First-principles data

| Formula | Space group | Case | Theory | Result |
|---|---|---|---|---|
| orthorhombic IrSiY | Pnma, no. 62 | - | r²SCAN | interband ε2 (0.5 eV) 28; interband ε2 (0.75 eV) 20; interband ε2 (1 eV) 22; interband ε2 (1.25 eV) 21; interband ε2 (1.5 eV) 20; interband ε2 (2 eV) 13 |
| tetragonal AsBa4BiO | I4mm, no. 107 | - | HSE | theoretical band gap 1.12 eV |
| rhombohedral Ni2O6Sr3 | R-3c, no. 167 | at a temperature of 300 K | r²SCAN+U | median free path (heat carriers) 36 nm; median speed (heat carriers) 3.4 km/s; median lifetime (heat carriers) 9.6 ps |
| orthorhombic Hf2Si4TaZr | Pmmm, no. 47 | - | PET-OMAD-S (machine-learned potential) | lowest optical phonon at the zone centre (negative if imaginary) -75.40 cm⁻¹ |